DFT results

| Crystal | Space group | Case | Theory | Result |
|---|---|---|---|---|
| ZnS₂O₆F₂ | #147 | temperature: 300 K | r²SCAN+rVV10 | frequency below which heat is carried in 100 nm grains (50%) 57 cm-1; frequency below which heat is carried in 100 nm grains (90%) 154 cm-1 |
| FeAsP | #14 | temperature: 300 K | r2SCAN | frequency below which heat is carried in 100 nm grains (50%) 137 cm-1; frequency below which heat is carried in 100 nm grains (90%) 271 cm-1 |
| LaSeCl | #62 | temperature: 600 K | r²SCAN+rVV10 | frequency below which heat is carried in 100 nm grains (50%) 59 cm-1; frequency below which heat is carried in 100 nm grains (90%) 126 cm-1 |
| Ga₂AlTe₃ | #12 | temperature: 600 K | r²SCAN+rVV10 | frequency below which heat is carried in 100 nm grains (50%) 42 cm-1; frequency below which heat is carried in 100 nm grains (90%) 82 cm-1 |
| GaPO₃S | #1 | temperature: 600 K | r2SCAN | frequency below which heat is carried in 100 nm grains (50%) 62 cm-1 |
| ordered SrTe₀.₇₅Se₀.₂₅ | #13 | temperature: 600 K | r²SCAN+rVV10 | frequency below which heat is carried in 100 nm grains (50%) 53 cm-1; frequency below which heat is carried in 100 nm grains (90%) 93 cm-1 |
| YBCO6.5 (Ba₄Y₂Cu₆O₁₃) | #47 | temperature: 300 K | r2SCAN | frequency below which heat is carried in 100 nm grains (50%) 110 cm-1; frequency below which heat is carried in 100 nm grains (90%) 330 cm-1 |
| Ca₂TaN₃ | #36 | temperature: 600 K | r2SCAN | frequency below which heat is carried in 100 nm grains (50%) 80 cm-1; frequency below which heat is carried in 100 nm grains (90%) 217 cm-1 |
| Cu₄MnSi₂S₇ | #5 | temperature: 300 K | r2SCAN | frequency below which heat is carried in 100 nm grains (50%) 45 cm-1; frequency below which heat is carried in 100 nm grains (90%) 67 cm-1 |
| CsLuS2 | P63/mmc | at 600 K | r²SCAN+rVV10 | frequency below which heat is carried in 100 nm grains (50%) 59 cm-1; frequency below which heat is carried in 100 nm grains (90%) 112 cm-1 |
| LaY₃Sc₄O₁₂ | #6 | temperature: 600 K | r2SCAN | frequency below which heat is carried in 100 nm grains (50%) 69 cm-1; frequency below which heat is carried in 100 nm grains (90%) 354 cm-1 |
| La2MoO6 | P21/c | at 300 K | r2SCAN | frequency below which heat is carried in 100 nm grains (50%) 46 cm-1; frequency below which heat is carried in 100 nm grains (90%) 265 cm-1 |
| LaYbO3 | Pnma | at 300 K | r2SCAN | frequency below which heat is carried in 100 nm grains (50%) 58 cm-1; frequency below which heat is carried in 100 nm grains (90%) 245 cm-1 |
| LaTaN₃ | #8 | temperature: 600 K | r2SCAN | frequency below which heat is carried in 100 nm grains (50%) 76 cm-1; frequency below which heat is carried in 100 nm grains (90%) 339 cm-1 |
| FeIn2TeSe3 | P1 | at 600 K | r²SCAN+rVV10 | frequency below which heat is carried in 100 nm grains (50%) 33 cm-1; frequency below which heat is carried in 100 nm grains (90%) 62 cm-1 |
| ordered ZnSe₀.₈S₀.₂ | #156 | temperature: 300 K | r2SCAN | frequency below which heat is carried in 100 nm grains (50%) 63 cm-1; frequency below which heat is carried in 100 nm grains (90%) 117 cm-1 |